formula & symmetry & functional & remark & result \\
\hline
Zn₃RuSr & Pm3̄m & DFT (r2SCAN) & - & unit-cell volume (Z = 1) 110.0 Å³; volume per atom 22.00 Å³ \\
Sn₃MgO₄ & C2/m & MACE-MPA-0+D3(BJ) (machine-learned potential) & - & volume of the unit cell 565.0 Å³; number of atoms in the cell 32 \\
Rh₃IrSr₂ & R3̄m & DFT (PBEsol) & - & cell volume V (hexagonal axes, 18 atoms) 335.4 Å³; volume per atom 18.63 Å³ \\
HfMgP₂ & R3̄m & DFT (LDA) & - & volume of the unit cell (hexagonal axes) 214.8 Å³; number of formula units Z 3 \\
Co₂PdPt & Cmmm & EAM (force field) & - & cell volume (8 atoms) 103.6 Å³ \\
Ca3PbN & Pm-3m & DFT (r2SCAN) & - & cell volume (Z = 1) 118.0 Å³ \\
PtCaBa & Pnma & DFT (r2SCAN) & - & unit cell volume 368.8 Å³; number of atoms in the cell 12; volume per atom 30.73 Å³ \\
FeV2O4 & Fddd & r2SCAN+U & - & unit-cell volume 607.6 Å³; number of atoms in the cell 56 \\
Sr₂AgCBr & P4/mmm & PET-OMAD-S (machine-learned potential) & - & unit cell volume (Z = 1) 121.7 Å³ \\
MgCa₂P₂ & Pnma & DFT (r2SCAN) & - & unit cell volume 474.2 Å³; number of formula units Z 4 \\
ZnBeTe₂ & Pmn2₁ & DFT (PBEsol) & - & unit cell volume (Z = 2) 199.1 Å³ \\
Co3RuPd4Si4 & I-42m & HSE12s & doubtful: the cell isn't fully relaxed & unit cell volume (24 atoms) 325.6 Å³ \\
Ga₂Co₄FeMo & P4/mmm & DFT (r2SCAN) & - & unit-cell volume 96.24 Å³; number of formula units Z 1 \\
Zn3SSeTe & P3m1 & SevenNet-0 (machine-learned potential) & - & cell volume 146.1 Å³; number of formula units Z 1 \\
Al₄Pt₄PdRh₂Y & I4/mmm & DFT (r2SCAN) & - & conventional cell volume 358.8 Å³; number of atoms in the cell 24 \\
ordered Sn₀.₂₅Si₀.₇₅ & P3m1 & vdW-DF-C09 & - & conventional cell volume (4 atoms) 95.22 Å³ \\